LiRuC2O6 (R-3) by rMS-RPBEl (remark: another spin order may be lower) -> net magnetic moment 1.0 μB/formula unit
SrEuSiO4 (P-3m1) by r2SCAN+rVV10 (remark: the magnetic order is undecided) -> net magnetic moment 7.0 μB/formula unit
α-quartz SiO2 (P3221) by r2SCAN meta-GGA -> net magnetic moment 0.00 μB/formula unit
FeSi4P4 (P1) by r2SCAN meta-GGA -> net magnetic moment 0.00 μB/formula unit
MoCoB (Pnma) by r2SCAN+rVV10 -> net magnetic moment 0.00 μB/formula unit
TlSbBr4 (P2/c) by GGA-PBE -> net magnetic moment 0.00 μB/formula unit
Zr2CrIr2CuAl2 (P-4m2) by r2SCAN meta-GGA -> net magnetic moment 3.00 μB/formula unit
LiHg2TaF8 (C2/c) by HSE06 hybrid DFT -> net magnetic moment 0.00 μB/formula unit
OsSi2P4 (Cm) by r2SCAN meta-GGA -> net magnetic moment 0.00 μB/formula unit
LiRe2Rh3 (P-6m2) by r2SCAN meta-GGA -> net magnetic moment 0.00 μB/formula unit
Ho2CN2O2 (P-3m1) by r2SCAN meta-GGA (remark: other calculations of this phase find no net moment) -> net magnetic moment 8.00 μB/formula unit
BaAl2Se4 (Cccm) by r2SCAN+rVV10 -> net magnetic moment 0.00 μB/formula unit